compound  symmetry  method  result
WHfO4  Pmmm  PET-MAD-S 1.6 (machine-learned potential)  unit cell volume (Z = 2) 142.9 Å³
Fe2Co2PtNi  P4/mmm  HSEsol  unit cell volume 72.29 Å³; number of atoms in the cell 6
orthorhombic NiGd2Si3  C2221  r2SCAN  unit cell volume 449.3 Å³; number of formula units Z 4
monoclinic ZrHf2S2Te2Se2  C2/m  r2SCAN+D3(BJ)  unit cell volume (18 atoms) 473.5 Å³; volume per atom 26.30 Å³
hexagonal AlCrTi4N2  P-6m2  PBEsol  unit cell volume (8 atoms) 99.98 Å³
orthorhombic CuPdVP2  Pmn21  r2SCAN+rVV10  unit cell volume (Z = 4) 271.4 Å³; volume per atom 13.57 Å³
FeIn2Te4  I-4  r2SCAN+rVV10  unit cell volume (14 atoms) 467.6 Å³; volume per atom 33.40 Å³
trigonal HfMg2N2  P-3m1  vdW-DF-cx  unit cell volume 67.00 Å³; number of atoms in the cell 5